Calculated properties

Formula	Space group	System	Theory	Result
rhombohedral Ta2MoN3	R32	uniaxially strained by +2% along [0001], zero transverse strain	PET-MAD-S 1.6 (machine-learned potential)	lowest Γ-point phonon frequency excluding acoustic modes (imaginary reported as negative) 174.0 cm⁻¹
cubic AcOF	F-43m	temperature: 300	Boltzmann equation in the hybrid HSE06	average lattice thermal conductivity at 300 K from the Boltzmann transport equation (HSE06) 9.97 W/m·K; smallest principal value of the HSE06 BTE lattice thermal conductivity tensor at 300 K 9.97 W/m·K; highest-to-lowest directional ratio of lattice thermal conductivity κl at 300 K obtained by solving the BTE with HSE06 1.00; mean relative phonon linewidth at 300 K (BTE, HSE06) 2.32 %; HSE06 BTE fraction of phonon thermal conductivity arising from intermode tunneling at 300 K 1.74 %